{"formula": "Mg3HfTi2N6", "sg": "C2/m", "xc": "DFT (PBEsol)", "wavenumber of the lowest-lying optical phonon at the Brillouin zone centre (negative if imaginary) [cm^-1]": 62.74}
{"formula": "ordered Ba0.5Sr0.125Ca0.375", "sg": "Pmn2_1", "xc": "r2SCAN meta-GGA", "magnetization [T]": 0.002, "DOS spin polarization at EF [%]": 29}
{"formula": "AlGaNiO4", "sg": "Imma", "xc": "r2SCAN+U", "single-crystal elastic constant C11 [GPa]": 360, "single-crystal elastic constant C12 [GPa]": 106, "single-crystal elastic constant C13 [GPa]": 179, "single-crystal elastic constant C22 [GPa]": 386, "single-crystal elastic constant C23 [GPa]": 160, "single-crystal elastic constant C33 [GPa]": 332}
{"formula": "Sc4Pd5Pt4", "sg": "I4/m", "xc": "r2SCAN meta-GGA", "average Bader charge of Sc [e]": 1.66, "average Bader charge of Pd [e]": -0.59, "average Bader charge of Pt [e]": -0.91}
{"formula": "triclinic CaGe2O5", "case": "-2% biaxial strain in the (100) plane", "xc": "r2SCAN meta-GGA", "average in-plane stress (tensile positive) [GPa]": -6.382}
{"formula": "Ag2Rb2Se4Ti", "sg": "C222", "xc": "r2SCAN+rVV10", "formation energy relative to the convex hull [meV atom⁻¹]": 0.0, "E_coh [eV atom⁻¹]": 3.71, "crystal density [g cm⁻³]": 4.89}
{"formula": "Rh4Ti5Zn", "sg": "P4/mmm", "xc": "r2SCAN meta-GGA", "density of states at the Fermi level [per eV per atom]": 1.07}
{"formula": "RbMnRhCl6", "sg": "P312", "xc": "HSE06 hybrid DFT", "calculated band gap Eg [eV]": 3.24}
{"formula": "Mg2P3Sr2", "sg": "C2/m", "case": "positive charge carriers (holes)", "xc": "r2SCAN+SOC", "remark": "The undoped crystal's own electrons and holes change the coefficient by 10 μV/K or more up to 10¹⁹ per cm³ at 900 K, and the second set's often at heavier doping and lower temperature too. Those values hang on the gap, and on giving electrons and holes the same relaxation time. r2SCAN usually makes a gap too narrow. HSE06 gives these bands a gap of 1.10 eV", "Seebeck coefficient at 300 K and a carrier concentration of 1e+18 cm⁻³ [μV K⁻¹]": 510, "Seebeck coefficient at 300 K and a carrier concentration of 1e+19 cm⁻³ [μV K⁻¹]": 314, "Seebeck coefficient at 300 K and a carrier concentration of 1e+20 cm⁻³ [μV K⁻¹]": 139, "Seebeck coefficient at 300 K and a carrier concentration of 1e+21 cm⁻³ [μV K⁻¹]": 14}
{"formula": "ClLi4N", "sg": "R-3m", "xc": "r2SCAN meta-GGA", "⟨ħω_LO⟩ [meV]": 58}
{"formula": "PSc2Sn", "sg": "Cmcm", "xc": "r2SCAN meta-GGA", "Sc 3d PDOS at EF (states/eV/Sc atom)": 0.56, "Sn 5s PDOS at EF (states/eV/Sn atom)": 0.006, "Sn 5p PDOS at EF (states/eV/Sn atom)": 0.30, "P 3p PDOS at EF (states/eV/P atom)": 0.035}
{"formula": "FeGe3Mn2", "sg": "Cmmm", "xc": "r2SCAN meta-GGA", "Ge 4p PDOS per atom integrated over occupied states": 2.9, "centroid of the occupied Ge 4p PDOS (EF = 0) [eV]": -3.86}
{"formula": "C10H14O", "sg": "Cmc21", "xc": "r2SCAN+rVV10", "formation energy relative to the convex hull [meV atom⁻¹]": 91, "E_coh [eV atom⁻¹]": 4.70, "crystal density [g cm⁻³]": 1.36}
{"formula": "AlBaMg", "sg": "I4/mmm", "xc": "vdW-DF3-opt2", "near-Fermi-level density of states (DOS, window half-width ≈ 0.2 eV) [states/eV per atom]": 0.715}
{"formula": "CuAlCOCl4", "sg": "P-1", "case": "(010) surface, ending in half a plane of Cl over O", "xc": "r2SCAN+rVV10", "surface energy per unit area [J/m2]": 0.10}
{"formula": "melt-quenched amorphous Ni68Ti12Ta11N9 (at.%)", "xc": "r2SCAN meta-GGA", "remark": "a learned potential made the glass", "harmonic heat capacity at 500 K [J/(g K)]": 0.358, "harmonic heat capacity at 600 K [J/(g K)]": 0.363}
{"formula": "CaCu6Sn2", "sg": "P4/mmm", "xc": "r2SCAN meta-GGA", "real relative permittivity (n² − k²) at 633 nm": -8.4, "imaginary part of the dielectric function at 633 nm": 15}
{"formula": "HfS0.741Se1.259", "sg": "P-3m1", "case": "random alloy", "xc": "r2SCAN+rVV10", "ΔH_mix [meV atom⁻¹]": 2.6, "symmetric Margules parameter W [eV per shared site]": 0.017, "crystal density [g cm⁻³]": 6.88, "relative volume of mixing ΔV_mix/V_Vegard [%]": 0.6}
{"formula": "CrHfLiSe4", "sg": "P2/m", "xc": "r2SCAN meta-GGA", "absolute value of the nuclear quadrupole coupling constant of chromium [MHz]": 4.18, "highest nuclear quadrupole resonance frequency of chromium [MHz]": 2.29, "Vzz(Hf) [×10²¹ V/m²]": -4.83, "asymmetry parameter of the electric field gradient at Hf": 0.59, "absolute value of the nuclear quadrupole coupling constant of hafnium [MHz]": 394, "highest nuclear quadrupole resonance frequency of hafnium [MHz]": 81.3}
{"formula": "Ba2Ge4Pd3Rh", "sg": "P-4m2", "xc": "r2SCAN meta-GGA", "interband ε2 at 0.5 eV": 44, "interband ε2 at 0.75 eV": 35, "interband ε2 at 1 eV": 42, "interband ε2 at 1.25 eV": 24, "interband ε2 at 1.5 eV": 20, "interband ε2 at 2 eV": 11}
{"formula": "Mn3O8Sr2", "sg": "C2/m", "xc": "GW (G₀W₀@r2SCAN)", "calculated minimum direct band gap [eV]": 3.16, "calculated Eg^SOC [eV]": 3.10, "Z_VBM": 0.70, "renormalisation factor Z at the conduction-band minimum": 0.70}
{"formula": "IKNiO6", "sg": "P312", "xc": "r2SCAN meta-GGA", "K 3p PDOS per atom integrated over occupied states": 6.0, "occupied K 3p band centre relative to the VBM [eV]": -10.57, "Ni 3d PDOS per atom integrated over occupied states": 8.0, "occupied Ni 3d band centre relative to the VBM [eV]": -2.64, "I 5p PDOS per atom integrated over occupied states": 1.4, "occupied I 5p band centre relative to the VBM [eV]": -6.07}
{"formula": "BiHf2InNi2", "sg": "I-42d", "xc": "r2SCAN meta-GGA", "absolute value of the nuclear quadrupole coupling constant of nickel [MHz]": 13.7, "highest nuclear quadrupole resonance frequency of nickel [MHz]": 7.77, "Vzz(In) [×10²¹ V/m²]": -1.81, "asymmetry parameter of the electric field gradient at In": 0.00, "absolute value of the nuclear quadrupole coupling constant of indium [MHz]": 33.8, "highest nuclear quadrupole resonance frequency of indium [MHz]": 5.64}
{"formula": "MoNbS2Se2", "sg": "Imm2", "case": "I dopant on a S site (next to 3 Nb), 25% I", "xc": "DFT-LDA", "near-Fermi-level density of states (DOS, window half-width ≈ 0.4 eV) [states/eV per atom]": 0.297}
{"formula": "NiTa5", "sg": "C2/m", "xc": "r2SCAN meta-GGA", "400–700 nm absorption cross section per volume of a sphere in water in the small-particle limit [μm²/μm³]": 13, "700–1350 nm absorption cross section per volume of a sphere in water in the small-particle limit [μm²/μm³]": 3.5}
{"formula": "Ga5Al3As8", "sg": "R3m", "xc": "r2SCAN meta-GGA", "heat of formation [eV atom⁻¹]": -0.52}
{"formula": "ordered Ga0.25Al0.75N", "sg": "Cm", "case": "Si dopant on an Al site, site 2a at 0.5 0 0.5, in the growth that favours it most", "xc": "r2SCAN with HSE06 band edges", "formation energy (charge +1, Fermi level at VBM) [eV]": -2.62, "formation energy (charge 0, Fermi level at VBM) [eV]": 2.21}
{"formula": "F6InNb", "sg": "R-3m", "xc": "r2SCAN meta-GGA", "F 2p PDOS per atom integrated over occupied states": 5.5, "occupied F 2p band centre relative to the VBM [eV]": -3.29}
{"formula": "Ra2YbAg5S6", "sg": "C2/m", "xc": "r2SCAN meta-GGA", "site-projected magnetic moment of Yb [Bohr magnetons]": 0.60}
{"formula": "GeNbRh", "sg": "F-43m", "xc": "r2SCAN meta-GGA", "maximum longitudinal piezoelectric stress coefficient [C/m2]": 0.14, "maximum longitudinal piezoelectric strain coefficient [pC/N]": 0.7, "max. shear d coefficient [pC/N]": 1.3, "magnitude of the hydrostatic piezoelectric coefficient dh [pC/N]": 0.0, "maximum longitudinal piezoelectric voltage coefficient [mV m/N]": 2.8, "square of the maximum thickness-mode electromechanical coupling factor [%]": 0.0}
{"formula": "MgOsO4", "sg": "Cmmm", "xc": "r2SCAN meta-GGA", "Vzz(Mg) [×10²¹ V/m²]": -1.93, "asymmetry parameter of the electric field gradient at Mg": 0.18, "absolute value of the nuclear quadrupole coupling constant of magnesium [MHz]": 9.29, "highest nuclear quadrupole resonance frequency of magnesium [MHz]": 2.77}
{"formula": "FeSe4V2", "sg": "C2/m", "xc": "HSE06 hybrid DFT", "calculated minimum direct band gap [eV]": 1.18}